1. triclinic CsPtH₂F₈ (P1̄, no. 2): hybrid DFT (HSE06) sizes of the largest moments within atomic spheres (Pt) 0.44 μB